Computed values

When tetradymite-type Bi₂Te₂Se (+1.8% shear, axes [112̄0] and [11̄00]) is calculated with r²SCAN+D3(BJ), the mean nearest-neighbour distance is 3.045 Å, the shortest Bi–neighbor distance in the first coordination shell is 3.034 Å and the first-shell Bi bond distance (max.) is 3.103 Å.
We ran GGA-PBEsol on triclinic NiRhCr₅V (space group P1, #1) (same cell size and shape as Ta₅VRhNi) (remark: doubtful) and found that its mean nearest-neighbour distance is 2.431 Å and its average distance from the Cr site to its 14 nearest neighbors is 2.918 Å.
When the (101̄0) face of hexagonal Fe₃W₂Si (space group P6₃/mmc, #194) (d_slab = 4.1 Å) is calculated with GGA-PBEsol, the mean nearest-neighbour distance is 2.372 Å, the z_max − z_min of the slab's atomic positions is 2.763 Å and the minimum atomic pair distance r_min is 2.298 Å.
When the (100) face of monoclinic HgGeSe (space group P2₁/m, #11) (d_slab = 3.9 Å) is calculated with GGA-PBEsol, the mean nearest-neighbour distance is 2.687 Å, the z_max − z_min of the slab's atomic positions is 2.192 Å and the minimum atomic pair distance r_min is 2.578 Å.